r2SCAN+rVV10 predicts that Nd₂B₆O₁₀(OH)₄·H₂O (space group C2/c) has an in-plane m_e* of 2.7 m₀, a density-of-states mass of conduction electrons of 7.4 m₀, a conduction band effective density of states N_c at 300 K of 5.1e+20 cm^-3, a gap to the next-higher conduction band of 0.00 eV, an effective mass of holes of 9.2 m₀ and an in-plane effective mass of holes of 6.2 m₀.
r2SCAN+rVV10 predicts that AuAlTe₂ (space group Pccm) has an in-plane m_e* of 0.28 m₀, a density-of-states mass of conduction electrons of 0.35 m₀, a conduction band effective density of states N_c at 300 K of 5.1e+18 cm^-3, a gap to the next-higher conduction band of 0.78 eV, an effective mass of holes of 0.54 m₀ and an in-plane effective mass of holes of 0.52 m₀.
r2SCAN+rVV10 gives PbO (space group Pmn2₁) an in-plane m_e* of 0.28 m₀, a density-of-states mass of conduction electrons of 0.73 m₀, a conduction band effective density of states N_c at 300 K of 1.6e+19 cm^-3, a gap to the next-higher conduction band of 0.93 eV, an effective mass of holes of 1.8 m₀ and an in-plane effective mass of holes of 2.3 m₀.
r2SCAN+rVV10 gives CaAuBr₄ (space group P2₁/c) an in-plane m_e* of 13 m₀, a density-of-states mass of conduction electrons of 10 m₀, a conduction band effective density of states N_c at 300 K of 8.3e+20 cm^-3, a gap to the next-higher conduction band in the same spin channel of 0.00 eV, an effective mass of holes of 4.2 m₀ and an in-plane effective mass of holes of 5.5 m₀.
r2SCAN+rVV10 predicts that RhGeS₃ (space group C2/m) has an in-plane m_e* of 0.39 m₀, a density-of-states mass of conduction electrons of 0.88 m₀, a conduction band effective density of states N_c at 300 K of 2.1e+19 cm^-3, a gap to the next-higher conduction band of 0.81 eV, an effective mass of holes of 0.48 m₀ and an in-plane effective mass of holes of 0.36 m₀.
r2SCAN+rVV10 predicts that Mg3Ga2Cl8 (space group C2/m) has an in-plane m_e* of 3.0 m₀, a density-of-states mass of conduction electrons of 5.0 m₀, a conduction band effective density of states N_c at 300 K of 2.8e+20 cm^-3, a gap to the next-higher conduction band of 0.01 eV, an effective mass of holes of 1.3 m₀ and an in-plane effective mass of holes of 2.3 m₀.
r2SCAN+rVV10 predicts that Bi2Se4Cl7 (space group P-1) has an in-plane m_e* of 2.4 m₀, a density-of-states mass of conduction electrons of 4.2 m₀, a conduction band effective density of states N_c at 300 K of 2.1e+20 cm^-3, a gap to the next-higher conduction band of 0.01 eV, an effective mass of holes of 6.6 m₀ and an in-plane effective mass of holes of 5.5 m₀.
r2SCAN+rVV10 gives HoBiI6 (space group C2) an in-plane m_e* of 1.9 m₀, a density-of-states mass of conduction electrons of 2.5 m₀, a conduction band effective density of states N_c at 300 K of 9.9e+19 cm^-3, a gap to the next-higher conduction band of 0.16 eV, an effective mass of holes of 1.5 m₀ and an in-plane effective mass of holes of 1.5 m₀.
r2SCAN+rVV10 predicts that CaWO₄·2H₂O (space group C2/c) has an in-plane m_e* of 2.8 m₀, a density-of-states mass of conduction electrons of 2.8 m₀, a conduction band effective density of states N_c at 300 K of 1.2e+20 cm^-3, a gap to the next-higher conduction band of 0.14 eV, an effective mass of holes of 12 m₀ and an in-plane effective mass of holes of 8.7 m₀.
r2SCAN+rVV10 predicts that VO₃ (space group C2/m) has an in-plane m_e* of 3.1 m₀, a density-of-states mass of conduction electrons of 6.9 m₀, a conduction band effective density of states N_c at 300 K of 4.6e+20 cm^-3, a gap to the next-higher conduction band in the same spin channel of 0.01 eV, a hole density-of-states effective mass of 33 m₀ and an effective density of states in the valence band at 300 K of 4.7e+21 cm^-3.
r2SCAN+rVV10 predicts that C₃₂H₂₈Cu₂N₄O₁₂ (space group P1̄) has an in-plane m_e* of 50 m₀, a density-of-states mass of conduction electrons of 10 m₀, a conduction band effective density of states N_c at 300 K of 8.5e+20 cm^-3, a gap to the next-higher conduction band in the same spin channel of 0.00 eV, an E_CBM(opposite spin) − E_CBM of 1.14 eV and an effective mass of holes of 22 m₀.
r2SCAN+rVV10 gives C₆H₁₈Cl₄MnN₂ (space group P2₁/c) an in-plane m_e* of 13 m₀, a density-of-states mass of conduction electrons of 11 m₀, a conduction band effective density of states N_c at 300 K of 9.1e+20 cm^-3, a gap to the next-higher conduction band in the same spin channel of 0.02 eV, an effective mass of holes of 14 m₀ and an in-plane effective mass of holes of 9.5 m₀.